Q: What does DFT-r2SCAN give for EuBr2·H2O [Pnma]?
A: The magnetic moment is 7.00 μB/formula unit.

Q: What does MS-B86bl give for CoMn [No. 65] (remark: not the ground state; doubtful)?
A: The magnetic moment is 0.90 μB/formula unit.